orthorhombic copper germanium telluride (010) on a monoclinic InGa₃N₄(010) [wurtzite (11-20)] substrate by r2SCAN+rVV10 → minimum distance across the interface d_min 1.92 Å, interface dipole potential step ΔV 0.12 eV
silica(101) [P4₁2₁2] on a rhombohedral ZnPtF₆(011̄2) substrate by r2SCAN+rVV10 → minimum distance across the interface d_min 1.57 Å
tetragonal niobium phosphide (101) on a tetragonal InGaAs₂(100) [zincblende (110)] substrate by r2SCAN+rVV10 → minimum distance across the interface d_min 2.39 Å, interface dipole potential step ΔV -0.17 eV
hexagonal SrPd₅(101̄0) on a cubic calcium oxide (100) substrate by r2SCAN+rVV10 → minimum distance across the interface d_min 2.17 Å, interface dipole potential step ΔV 2.06 eV
cubic niobium nitride (100) on a rhombohedral calcium carbonate (213̄4) substrate by r2SCAN+rVV10 → minimum distance across the interface d_min 2.19 Å, interface dipole potential step ΔV 0.59 eV
I4/mmm In(110) on P42/mnm Bi2MgO6(110) by r2SCAN+rVV10 → minimum distance across the interface d_min 2.09 Å, interface dipole potential step ΔV -2.39 eV
face-centered cubic gold(111) on a trigonal magnesium bromide (0001) substrate by r2SCAN+rVV10 → minimum distance across the interface d_min 3.39 Å, interface dipole potential step ΔV 0.680 eV
C2/m CuAl(11-2) on Pnma LaAsTe(101) by r2SCAN+rVV10 → minimum distance across the interface d_min 2.44 Å
silica(100) [I4̄2d] on a cubic hafnium oxide (110) substrate by r2SCAN+rVV10 → minimum distance across the interface d_min 1.62 Å
face-centered cubic gold(111) on a zircon-type thorium silicate (110) substrate by r2SCAN+rVV10 → minimum distance across the interface d_min 2.41 Å, interface dipole potential step ΔV 0.483 eV
I4/m Nb4N5(100) on P63mc InN(0001)A by r2SCAN+rVV10 → minimum distance across the interface d_min 1.87 Å, interface dipole potential step ΔV -1.18 eV
hexagonal yttrium disilicide (112̄0) on a cubic Ca₃BiN(100) substrate, lattice match 3 by r2SCAN+rVV10 → minimum distance across the interface d_min 1.72 Å, interface dipole potential step ΔV 1.72 eV
fcc copper(111) on a rhombohedral Te₄O₉(0001) substrate by r2SCAN+rVV10 → minimum distance across the interface d_min 2.07 Å, interface dipole potential step ΔV 0.606 eV
Fm-3m Au(110) on F-43m CdS(110) by r2SCAN+rVV10 → minimum distance across the interface d_min 2.39 Å, interface dipole potential step ΔV -0.154 eV
trirutile-type magnesium tantalate (100) on a rhombohedral boron(101̄1) substrate by r2SCAN+rVV10 → minimum distance across the interface d_min 1.46 Å
face-centered cubic silver(111) on a cubic aluminum antimonide (110) substrate by r2SCAN+rVV10 → minimum distance across the interface d_min 2.54 Å, interface dipole potential step ΔV -0.07 eV
CsCl-type TbMg(110) on a rhombohedral bismuth telluride (0001) substrate by r2SCAN+rVV10 → minimum distance across the interface d_min 2.70 Å
Fm-3m TiC(100) on I-42d MgSiAs2(101) by r2SCAN+rVV10 → minimum distance across the interface d_min 2.06 Å, interface dipole potential step ΔV 0.48 eV
cubic YAG(110) on a tetragonal bismuth oxytelluride (103) substrate by r2SCAN+rVV10 → minimum distance across the interface d_min 1.75 Å
hexagonal Ti₂GaC(0001) on a tetragonal germanium dioxide (101) substrate by r2SCAN+rVV10 → minimum distance across the interface d_min 1.94 Å
tetragonal V₃B₂(201) on a tetragonal silver indium sulfide (110) substrate by r2SCAN+rVV10 → minimum distance across the interface d_min 2.22 Å, interface dipole potential step ΔV -0.562 eV
cubic zinc gallate (100) on a tetragonal zinc tin arsenide (100) substrate by r2SCAN+rVV10 → minimum distance across the interface d_min 1.90 Å
tetragonal pentamolybdenum trisilicide (110) on a cubic indium phosphide (110) substrate by r2SCAN+rVV10 → minimum distance across the interface d_min 2.31 Å, interface dipole potential step ΔV -0.10 eV
P6/mmm TaB2(0001) on P213 ZrOS(110) by r2SCAN+rVV10 → minimum distance across the interface d_min 2.16 Å, interface dipole potential step ΔV 0.71 eV
face-centered cubic silver(110) on a cubic Ca₃SnO(110) substrate by r2SCAN+rVV10 → minimum distance across the interface d_min 2.70 Å, interface dipole potential step ΔV 1.92 eV
tetragonal niobium arsenide (001) on a rhombohedral boron(011̄2) substrate by r2SCAN+rVV10 → minimum distance across the interface d_min 2.31 Å
TiAl3-type NbGa₃(001) on a cubic strontium titanate (100) substrate by r2SCAN+rVV10 → minimum distance across the interface d_min 2.15 Å, interface dipole potential step ΔV 0.106 eV
cubic cobalt disilicide (111) on a hexagonal nickel antimonide (0001) substrate, lattice match 4 by r2SCAN+rVV10 → minimum distance across the interface d_min 2.29 Å, ΔΦ (CoSi₂ relative to NiSb) 0.571 eV
Im-3m W(111) on C2/c CaGa4O7(20-1) by r2SCAN+rVV10 → minimum distance across the interface d_min 1.89 Å, interface dipole potential step ΔV 0.638 eV
rhombohedral BiAlO₃(112̄0) on a cubic strontium titanate (110) substrate by r2SCAN+rVV10 → minimum distance across the interface d_min 1.85 Å
cubic ruthenium aluminide (111) on a rhombohedral nickel titanate (0001) substrate by r2SCAN+rVV10 → minimum distance across the interface d_min 2.03 Å, interface dipole potential step ΔV 0.57 eV
cubic calcium(100) on a layered hexagonal MgMoN₂(101̄0) substrate, lattice match 2 by r2SCAN+rVV10 → minimum distance across the interface d_min 2.35 Å, interface dipole potential step ΔV -0.581 eV